| compound | symmetry | method | remark | mixing enthalpy with respect to Pm$\bar{3}$m LaPb$_{3}$ and Pm$\bar{3}$m LaPd$_{3}$ [meV/atom] |
|---|---|---|---|---|
| LaPdPb$_{2}$ | P4/mmm | optB88-vdW | doubtful: the cell and its end members may not have kept one structure | 152.0 |